Calculated properties

a (101)-oriented tetragonal Sc3RuGa2 surface (P4/mmm) (terminated by ScGa over ScRu) was studied in r2SCAN, where its surface energy equals 1.77 J/m2. Y6AuTe2 (Pnma) was studied in r2SCAN+rVV10 (remark: metallic, and in good metals electrons carry most of the heat), where its bulk over shear modulus equals 2.02, its longitudinal sound speed equals 4.03 km/s, its transverse sound speed equals 2.20 km/s, its mean sound speed equals 2.46 km/s, its Debye temperature equals 240 K and its minimum lattice thermal conductivity equals 0.50 W/(m K). Ti6InBi (Amm2) was studied in r2SCAN, where its largest spin moment within a sphere equals 1.04 μB. ScZrAu4 (P4/mmm) was studied in r2SCAN, where its interband ε2 (3 eV) equals 11 and its interband ε2 (5 eV) equals 13.